Simulation summary

We ran r2SCAN+rVV10 on Pmc21 ScAlN2(110) [wurtzite (10-10)] on Pnma Sr3SiO(100) and found that its interfacial work of separation is 1.39 J m⁻², its smallest cross-interface atomic separation is 2.56 angstrom and its interface dipole potential is 0.19 eV.